Simulation summary

When GaIn5Mg6 (space group C2/m) is calculated with DFT-r2SCAN, the worst-axis resistivity scaling figure of merit ρ0 × λ is 12.1 ×10⁻¹⁶ Ω m².
We ran DFT-r2SCAN on Ni7SnSb2 (space group I4/mmm) and found that its ε″ (interband, 3 eV) is 9.4 and its ε″ (interband, 5 eV) is 7.4.
We ran DFT-r2SCAN on a-Co42Fe40B18 (remark: a learned potential made the glass) and found that its material density is 7.893 g/cm^3, its CN_avg is 12.345, its bond length (mean) is 2.455 Å and its E_form is 0.010 eV atom⁻¹.
We ran r2SCAN with HSE06 band edges on an O vacancy in Nb3O6Ti (space group R-3) (18f site, fractional coordinates 0.03, 0.21, 0.67) and found that its zero-phonon line (ZPL) for electron capture at q = +1 is 1.05 eV, its Franck-Condon shift dFC for capture of an electron by a center of charge +1 is 0.30 eV, its mean energy of the phonons coupled to electron capture by a center of charge +1 is 47 meV, its lower bound on the electron–phonon coupling strength (Huang–Rhys S) for electron capture at defect charge +1 is 6.2, its classical ΔEb for nonradiative electron capture at charge +1 is 0.48 eV and its PL band maximum ħω_max for radiative capture of a CBM electron in charge state +1 is 0.76 eV.
When Zn-site Cu paired with Zn-site Li in wurtzite OZn (space group P6_3mc) is calculated with PBE0, the (0/-) charge transition level above the VBM is 1.06 eV.
We ran DFT-r2SCAN on Ca4AgAuN2 (space group Amm2) and found that its closest Ca–N contact distance is 2.38 Å and its closest Ag–Au contact distance is 2.84 Å.
When Ta3B2 (space group P4/mbm) (at 300 K) is calculated with DFT-r2SCAN, the cubic force at classical thermal amplitudes (% of harmonic) is 9, the Γ_4ph as a percentage of Γ_total for heat-carrying phonons is 15 and the coherence contribution to lattice thermal conductivity in percent is 0.00.
When Ba5Sb2O2 (space group P4/mmm) is calculated with DFT-HSE06, the calculated direct gap Eg^dir is 0.88 eV.
We ran DFT-PBEsol on Bi4O7 (space group P-1) (+3% biaxial (100) strain at constant perpendicular cell length) and found that its lowest optical-branch frequency at the BZ center (negative for an imaginary mode) is 32.51 1/cm.
We ran DFT-HSE06 on Sr2CdP2 (space group Cmc21) and found that its calculated direct gap Eg^dir is 1.66 eV and its calculated band gap including spin-orbit coupling is 1.66 eV.
When C6Cd2N6Os (space group P-31m) is calculated with DFT-r2SCAN, the magnitude of the N quadrupole coupling constant is 2.52 MHz and the highest ν_NQR(N) is 1.99 MHz.
We ran DFT-HSE06 on Ag3AlF8 (space group P1) and found that its calculated band-gap energy is 0.46 eV.